Q: What does GGA-PBEsol give for MgCdCoO<sub>3</sub> (P3m1)?
A: The cell volume V (Z = 2) is 155.0 Å³.

Q: What does GGA-PBEsol give for Mn2SSe (R-3m)?
A: The cell volume V (hexagonal axes) is 204.9 Å³ and the number of formula units Z is 3.

Q: What does r2SCAN meta-GGA give for Cr<sub>4</sub>ZrN<sub>5</sub> (C2/m)?
A: The cell volume V (Z = 2) is 193.0 Å³.

Q: What does SevenNet-l3i5+D3(BJ) (machine-learned potential) give for YInO3 (R32)?
A: The cell volume V (hexagonal axes) is 416.4 Å³ and the number of formula units Z is 6.

Task: estimate the HSE06 hybrid DFT result for lanthanum magnesium titanate (I4/m).
Answer: cell volume V 239.8 Å³, number of formula units Z 2 and volume per atom 11.99 Å³

Q: What does GGA-PBEsol give for Sc<sub>4</sub>S<sub>3</sub>O<sub>5</sub> (Cm)?
A: The cell volume V (Z = 2) is 381.0 Å³.

Task: estimate the GGA-PBEsol result for Nb<sub>2</sub>MnFeIr<sub>2</sub>Al<sub>2</sub> (P-4m2).
Answer: cell volume V 111.2 Å³, number of atoms in the cell 8 and volume per atom 13.89 Å³

Task: estimate the r2SCAN+rVV10 result for Cu<sub>2</sub>CdGeTe<sub>3</sub>Se (Cm).
Answer: cell volume V 428.8 Å³, number of formula units Z 2 and volume per atom 26.80 Å³

Task: estimate the r2SCAN meta-GGA result for Sr<sub>2</sub>PdZrO<sub>6</sub> (P2<sub>1</sub>/c).
Answer: cell volume V (20 atoms) 258.8 Å³ and volume per atom 12.94 Å³

Q: What does r2SCAN+rVV10 give for CsLuO<sub>2</sub> (P6<sub>3</sub>/mmc)?
A: The cell volume V is 139.0 Å³, the number of atoms in the cell is 8 and the volume per atom is 17.38 Å³.

Task: estimate the r2SCAN meta-GGA result for CaLaCo<sub>4</sub>Zn<sub>6</sub> (Cmmm).
Answer: cell volume V (Z = 2) 383.0 Å³

Q: What does rVV10 give for Sb<sub>2</sub>STe<sub>2</sub> (C2/m)?
A: The cell volume V is 309.7 Å³ and the number of atoms in the cell is 10.

Q: What does r2SCAN meta-GGA give for MgZn3S3Se (R3m)?
A: The cell volume V (hexagonal axes) is 506.5 Å³ and the number of atoms in the cell is 24.

Task: estimate the vdW-DF-cx result for Pt2In3 (P-3m1).
Answer: cell volume V (5 atoms) 99.75 Å³

Q: What does GGA-PBEsol give for In<sub>2</sub>NP (Pmn2<sub>1</sub>)?
A: The cell volume V is 158.6 Å³ and the number of atoms in the cell is 8.

Task: estimate the r2SCAN meta-GGA result for Y<sub>3</sub>ZnN (Pnma).
Answer: cell volume V 425.2 Å³ and number of formula units Z 4

Q: What does GGA-PBEsol give for SbAlTe<sub>3</sub> (P-1)?
A: The cell volume V (10 atoms) is 347.9 Å³ and the volume per atom is 34.79 Å³.

Task: estimate the r2SCAN+rVV10 result for C11H8BrN3O (P-1).
Answer: cell volume V 493.4 Å³ and number of atoms in the cell 48

Task: estimate the r2SCAN+U result for La<sub>3</sub>FeAl<sub>2</sub>O<sub>9</sub> (P-3c1).
Answer: cell volume V (Z = 2) 340.5 Å³

Q: What does HSE06 hybrid DFT give for In<sub>3</sub>AlAsP<sub>3</sub> (Pmm2)?
A: The cell volume V is 199.3 Å³ and the number of formula units Z is 1.

Task: estimate the PET-OMat-S (machine-learned potential) result for NiGeF4 (C2/c).
Answer: cell volume V (Z = 4) 313.2 Å³

Q: What does r2SCAN meta-GGA give for vacancy-ordered double perovskite cesium chloroplatinate?
A: The cell volume V (36 atoms) is 1099 Å³.

Task: estimate the PET-MAD-S 1.6 (machine-learned potential) result for Cd<sub>6</sub>Se<sub>3</sub>Te<sub>2</sub>S (P31m).
Answer: cell volume V 362.9 Å³ and number of atoms in the cell 12

Task: estimate the r2SCAN meta-GGA result for La<sub>3</sub>H<sub>2</sub>S<sub>2</sub> (R-3m).
Answer: cell volume V (hexagonal axes, 21 atoms) 444.6 Å³ and volume per atom 21.17 Å³

Q: What does r2SCAN meta-GGA give for In3AlN4 (Cm)?
A: The cell volume V is 226.7 Å³ and the number of atoms in the cell is 16.

Q: What does r2SCAN meta-GGA give for YRhZnSi (Pnma)?
A: The cell volume V is 275.8 Å³ and the number of atoms in the cell is 16.

Task: estimate the r2SCAN meta-GGA result for Au<sub>2</sub>SiP<sub>2</sub> (Cmcm).
Answer: cell volume V (20 atoms) 394.4 Å³ and volume per atom 19.72 Å³

Task: estimate the DFT-LDA result for BaSrZr<sub>2</sub>O<sub>6</sub> (P4/mmm).
Answer: cell volume V 140.6 Å³, number of formula units Z 1 and volume per atom 14.06 Å³

Q: What does r2SCAN meta-GGA give for Rb<sub>4</sub>Au<sub>3</sub>Br (P4/mmm)?
A: The cell volume V is 279.8 Å³ and the number of formula units Z is 1.

Q: What does HSE06 hybrid DFT give for TiO2(B) (C2/m)?
A: The cell volume V is 283.2 Å³ and the number of formula units Z is 8.

Q: What does HSE12s give for orthorhombic Pt2ZnB (Imma)?
A: The cell volume V is 224.4 Å³ and the number of atoms in the cell is 16.

Q: What does r2SCAN meta-GGA give for gallium(III) telluride (P6<sub>1</sub>)?
A: The cell volume V is 967.1 Å³, the number of atoms in the cell is 30 and the volume per atom is 32.24 Å³.